DFT results

Within r²SCAN+U, monoclinic Mn1 O5 Ti2 (space group C2/c) is found to have a magnetic moment of 0.0 μB per atom.
Within r²SCAN, tetragonal Na1 Si2 W1 (space group I4/mmm) is found to have a magnetic moment of 0.0 μB per atom.
Within r²SCAN, rhombohedral Be8 Cu3 Si1 (space group R3m) is found to have a magnetic moment of 0.0 μB per atom.
NiV2O6 (space group P-1) was studied in r²SCAN+U (remark: the magnetic order is undecided), where its magnetic moment equals 0.2 μB per atom.
monoclinic Ir1 O6 P2 (space group C2/c) was studied in r²SCAN+rVV10, where its magnetic moment equals 0.0 μB per atom.
hexagonal In2 La6 Pt1 (space group P-62m) was studied in r²SCAN, where its magnetic moment equals 0.1 μB per atom.
Within HSEsol, Cs2SnGeCl6 (space group Fm-3m) is found to have a magnetic moment of 0.0 μB per atom.
Within r²SCAN, cubic Co1 V1 (space group Pm-3m) is found to have a magnetic moment of 1.0 μB per atom.
Within r²SCAN+rVV10, trigonal La1 Th2 (space group P-3m1) is found to have a magnetic moment of 0.0 μB per atom.
Within GGA-PBEsol, rhombohedral Cr1 F6 Ti1 (space group R-3) is found to have a magnetic moment of 0.5 μB per atom.
Within HSE12s, Ti2Fe2RhPdAl2 (space group P-4m2) (remark: doubtful: the run may have ended in a false, metastable or unconverged electronic or spin state) is found to have a magnetic moment of 0.6 μB per atom.
Within r²SCANh, PbGa2O5 (space group Cmcm) is found to have a magnetic moment of 0.0 μB per atom.